Calculated properties

Compound, Symmetry, Method, τe at 2 eV (G₀W₀) [fs], Single-shot GW inelastic MFP of excited electrons at 2 eV [nm], Single-shot GW inelastic MFP of excited electrons at 5 eV [nm], Quasihole lifetime at 2 eV from one-shot GW [fs], G0W0 hole inelastic mean free path at 2 eV [nm]
InLu2C, P63/mmc, G0W0 from r2SCAN, 6.7, 4.4, 0.9, 4.2, 1.4